First-principles data

We ran DFT (r2SCAN) on Ga5Sc3O12 [No. 4] and found that its net magnetic moment is 0.00 μB/formula unit. When HgLi6Si3Te2S8 [No. 5] is calculated with DFT (r2SCAN), the net magnetic moment is 0.00 μB/formula unit. We ran DFT (LDA) on Sr6AlFeO2 [Fm-3m] (remark: another spin order may be lower) and found that its net magnetic moment is 2.19 μB/formula unit. When phosphorus trifluoride [No. 62] is calculated with HSE06+D3, the net magnetic moment is 0.00 μB/formula unit. We ran WC on Ga8Mn3Hf [No. 156] (remark: another spin order may be lower) and found that its net magnetic moment is 10.29 μB/formula unit. We ran DFT (r2SCAN) on Pd2Co3Fe [No. 10] (remark: another spin order may be lower) and found that its net magnetic moment is 9.50 μB/formula unit. We ran DFT (r2SCAN) on Heusler FeCo2Si and found that its net magnetic moment is 5.98 μB/formula unit. When WIrSe4 [No. 8] is calculated with r2SCAN+rVV10, the net magnetic moment is 0.00 μB/formula unit. We ran hybrid DFT (HSE06) on Ni6Pt4YLa [No. 71] (remark: doubtful: the run may have ended in a false, metastable or unconverged electronic or spin state; another spin order may be lower) and found that its net magnetic moment is 4.70 μB/formula unit. We ran DFT (r2SCAN) on MnPd11 [Immm] (remark: not the ground state) and found that its net magnetic moment is 8.02 μB/formula unit. When MoYO4 [No. 2] is calculated with r2SCANh, the net magnetic moment is 0.00 μB/formula unit. When Zn3LaAs3 [No. 148] is calculated with DFT (r2SCAN), the net magnetic moment is 0.00 μB/formula unit.